Computed values

Compound; Space group; System; Method; Remark; Result; experiment
ScZr2Ni; Cmcm; -; r2SCAN meta-GGA; -; formation energy from the elements -0.2 eV/atom; -
cesium beryllium iodide CsBeI3; C2/m; -; HSE06 hybrid DFT; -; calculated Eg 5.1 eV; -
HfZr6In; P4/mmm; -; r2SCAN meta-GGA; -; "elastic stiffness C11 124 GPa; elastic stiffness C12 85.3 GPa; elastic stiffness C13 78.3 GPa; elastic stiffness C33 132 GPa; elastic stiffness C44 60.2 GPa; elastic stiffness C66 71.0 GPa"; -
GeAsSe; Pnna; Cl at the Se position, defect formation energy minimized over growth conditions; r2SCAN+rVV10 with HSE06 band edges; -; "E_form at the VBM (q = +1) -0.14 eV; E_form at the VBM (q = 0) 1.29 eV; E_form at the VBM (q = -1) 2.80 eV"; -
manganese aluminum chloride MnAl2Cl8; C2/c; -; r2SCAN+U+rVV10; -; energy separation to the next valence band of the same spin 0.03 eV; -
ordered Ga0.25Al0.75As; P-43m; p-type conduction; HSE06 with spin–orbit coupling; -; "thermopower at 900 K for a doping level of 1e+18 cm⁻³ 664 uV/K; thermopower at 900 K for a doping level of 1e+19 cm⁻³ 466 uV/K; thermopower at 900 K for a doping level of 1e+20 cm⁻³ 276 uV/K; thermopower at 900 K for a doping level of 1e+21 cm⁻³ 124 uV/K"; -
thallium yttrium sulfide TlYS2; R-3m; p-type conduction; r2SCAN with spin–orbit coupling; -; "thermopower at 600 K for a doping level of 1e+18 cm⁻³ 468 uV/K; thermopower at 600 K for a doping level of 1e+19 cm⁻³ 274 uV/K; thermopower at 600 K for a doping level of 1e+20 cm⁻³ 110 uV/K"; -
β-InSe; -; -; r2SCAN+rVV10; -; "percent expansion of the a axis for 1% volume expansion 0.20; linear strain along c (%) per 1% increase in volume 0.60"; -
potassium iron neptunium oxide K2FeNp3O12; P-1; -; r2SCAN+U; -; μ_Fe 3.95 μ_B; -
Ba12GaSi3S20; Pm; -; r2SCAN+rVV10; -; "mean Bader charge on barium atoms 1.50 e; mean Bader charge on gallium atoms 1.26 e; mean Bader charge on silicon atoms 2.72 e; mean Bader charge on sulfur atoms -1.37 e"; -
sodium cerium thorium sulfide Na3Ce2ThS6; C2/m; -; r2SCAN meta-GGA; -; D(EF) 0.60 per eV per atom; -
C2H10MgN8O4; P21/c; -; r2SCAN+rVV10; -; "band-gap shift per unit pressure -19.6 meV/GPa; calculated bandgap volume deformation potential αV 0.44 eV; calculated direct band gap deformation potential ∂Eg,dir/∂ln V 0.59 eV; K 22.5 GPa"; -
LaLu4AgS8; R3m; -; r2SCAN meta-GGA; -; "density 5.617 g/cc; average nearest-neighbor distance 2.608 Å; length of lattice vector a 7.853 Å; c-axis lattice parameter 19.98 Å; mean radius of the first coordination shell around the lutetium site 2.672 Å"; -
Hf-Mn-Ru compound Hf2MnRu; P4/mmm; -; r2SCAN with spin–orbit coupling; -; spin part of the magnetisation 0.31 T; -
TaNbGa2; Pmc21; -; r2SCAN meta-GGA; metallic, and in good metals electrons carry most of the heat; "K/G 1.85; compressional wave velocity 5.38 km/s; shear sound velocity 3.01 km/s; average sound velocity 3.36 km/s; Debye characteristic temperature 393 K; κL,min 0.98 W/mK"; -
AlBN2; P-4m2; +1.5% biaxial strain in the (110) plane; r2SCAN meta-GGA; -; "lowest optical phonon frequency at Γ (imaginary shown as negative) 432.1 cm⁻¹; average κL at room temperature 79.94 W/mK; lattice thermal conductivity κ⊥ (normal to c) at room temperature 85.59 W/mK; lattice thermal conductivity (κxx + κyy + κzz)/3 at room temperature with one isotope per element 81.89 W/mK"; -
(10-10) ordered LiTa0.5Nb0.5O3 surface; R3; outermost layer 2 O, subsurface Li2TaNbO2, from the bulk band edges; HSE06 hybrid DFT; -; surface EA 3.1 eV; -
BaMgF4; Cmcm; +3% uniaxial strain along [010], other dimensions held; HSE06+BSE; -; "binding energy of the lowest Q = 0 exciton 1.483 eV; lowest optically allowed excitonic transition energy 7.688 eV; n_BSE(589 nm) 1.531"; unstrained BaMgF4 (Cmc21): refractive index 1.473 (at 530 nm, greatest principal value)
Li2PtH6; Fm-3m; (111) surface, 15.3 Å film; HISS; -; calculated minimum direct band gap 4.908 eV; -
silver silicide Ag2Si3; P6_3/mmc; -; PET-OMAD-S (machine-learned potential); -; "second-order elastic constant C11 129.8 GPa; second-order elastic constant C12 66.84 GPa; second-order elastic constant C13 69.84 GPa; second-order elastic constant C33 98.34 GPa; second-order elastic constant C44 -1.10 GPa"; -
tin iridium telluride SnIrTe; P2_1; -; r2SCAN meta-GGA; -; "Ir–Te nearest-neighbor distance 2.60 Å; Sn–Ir nearest-neighbor distance 2.61 Å"; -
In3Ga4P5As2; Cm; neutral Ga-on-P antisite (site 2 of 5), 42-atom cell; HSE06 hybrid DFT; -; calculated energy of the lowest unoccupied state relative to the highest occupied state 0.000 eV; -
silver gold antimonide Ag2AuSb; I4/mmm; -; r2SCAN meta-GGA; -; bulk modulus B0 95 GPa; -
C54 TiSi2; Fddd; Ca substituting for Ti, 1 in 12; r2SCAN meta-GGA; -; "length of lattice vector a 4.818 Å; b lattice parameter 8.304 Å; c-axis lattice parameter 8.634 Å; average nearest-neighbor distance at the 10-coordinate dopant site 2.811 Å; relative change in volume per atom 3.126 %"; -